DFT results

compound  space group  system  method  theoretical band gap [eV]  lab value
trigonal Pu₂AsON  P3m1  -  HSE  0.00  -
double perovskite Ba2CdWO6  Fm-3m  at 12 GPa  HSE06@PBE  4.69  -
tetragonal intermetallic AuSn  I4/mmm  -  LAK  0.00  AuSn (B8_1, P63/mmc): band gap 0 eV (a metal, no gap)
tetragonal Ba₃InS₄Cl  I4/mcm  -  r²SCAN+rVV10  3.26  -